First-principles data

r2SCAN+D3(BJ)-ATM predicts that Cs2PdH4 [No. 136] has a unit cell volume (14 atoms) of 334.6 Å³.